Simulation summary

SrIr2P2 in P3221, at 600 K / r²SCAN / cubic anharmonicity of the forces at classical thermal amplitudes as a percentage of the harmonic term: 23 / percent of heat-carrying phonon scattering due to four-phonon processes: 6 / Wigner coherence term as a percentage of total κL: 5
CsAuTe in Pmma, at 300 K / r2SCAN+rVV10 / cubic anharmonicity of the forces at classical thermal amplitudes as a percentage of the harmonic term: 26 / percent of heat-carrying phonon scattering due to four-phonon processes: 20 / Wigner coherence term as a percentage of total κL: 13
Tb7CoI12 in #148, at 600 K / r2SCAN+rVV10 / cubic anharmonicity of the forces at classical thermal amplitudes as a percentage of the harmonic term: 29 / percent of heat-carrying phonon scattering due to four-phonon processes: 12 / Wigner coherence term as a percentage of total κL: 24
CrB-type yttrium monosilicide in #63, at 300 K / r²SCAN / cubic anharmonicity of the forces at classical thermal amplitudes as a percentage of the harmonic term: 15 / percent of heat-carrying phonon scattering due to four-phonon processes: 3 / Wigner coherence term as a percentage of total κL: 0.00
Mn3Al10 in #194, at 600 K / r²SCAN / cubic anharmonicity of the forces at classical thermal amplitudes as a percentage of the harmonic term: 21 / percent of heat-carrying phonon scattering due to four-phonon processes: 10 / Wigner coherence term as a percentage of total κL: 16
dimolybdenum carbide (Mo2C) in #162, at 300 K / r²SCAN / cubic anharmonicity of the forces at classical thermal amplitudes as a percentage of the harmonic term: 14 / percent of heat-carrying phonon scattering due to four-phonon processes: 4 / Wigner coherence term as a percentage of total κL: 1
Na5PuO6 in #12, at 300 K / r²SCAN / cubic anharmonicity of the forces at classical thermal amplitudes as a percentage of the harmonic term: 17 / percent of heat-carrying phonon scattering due to four-phonon processes: 18 / Wigner coherence term as a percentage of total κL: 12
ScWO4 in #65, at 300 K / r2SCAN+U / cubic anharmonicity of the forces at classical thermal amplitudes as a percentage of the harmonic term: 15 / percent of heat-carrying phonon scattering due to four-phonon processes: 5 / Wigner coherence term as a percentage of total κL: 2
BeSnAsP in #9, at 300 K / r²SCAN / cubic anharmonicity of the forces at classical thermal amplitudes as a percentage of the harmonic term: 16 / percent of heat-carrying phonon scattering due to four-phonon processes: 6 / Wigner coherence term as a percentage of total κL: 0.00
Ni5(SeO3)4Br2 in #2, at 300 K / r2SCAN+U / cubic anharmonicity of the forces at classical thermal amplitudes as a percentage of the harmonic term: 15 / percent of heat-carrying phonon scattering due to four-phonon processes: 12 / Wigner coherence term as a percentage of total κL: 13
AgCrF6 in #2, at 300 K / r2SCAN+U / cubic anharmonicity of the forces at classical thermal amplitudes as a percentage of the harmonic term: 19 / percent of heat-carrying phonon scattering due to four-phonon processes: 19 / Wigner coherence term as a percentage of total κL: 8
tetrapalladium sulfide (Pd4S) in #114, at 300 K / r²SCAN / cubic anharmonicity of the forces at classical thermal amplitudes as a percentage of the harmonic term: 24 / percent of heat-carrying phonon scattering due to four-phonon processes: 13 / Wigner coherence term as a percentage of total κL: 21
I2O5 in P21/c, at 300 K / r2SCAN+rVV10 / cubic anharmonicity of the forces at classical thermal amplitudes as a percentage of the harmonic term: 15 / percent of heat-carrying phonon scattering due to four-phonon processes: 11 / Wigner coherence term as a percentage of total κL: 31
Sr3Lu4O9 in #146, at 600 K / r²SCAN / cubic anharmonicity of the forces at classical thermal amplitudes as a percentage of the harmonic term: 22 / percent of heat-carrying phonon scattering due to four-phonon processes: 12 / Wigner coherence term as a percentage of total κL: 29
NaBeAs in #194, at 300 K / r²SCAN / cubic anharmonicity of the forces at classical thermal amplitudes as a percentage of the harmonic term: 17 / percent of heat-carrying phonon scattering due to four-phonon processes: 32 / Wigner coherence term as a percentage of total κL: 1
YCo3O6 in #12, at 600 K / r2SCAN+U / cubic anharmonicity of the forces at classical thermal amplitudes as a percentage of the harmonic term: 18 / percent of heat-carrying phonon scattering due to four-phonon processes: 7 / Wigner coherence term as a percentage of total κL: 3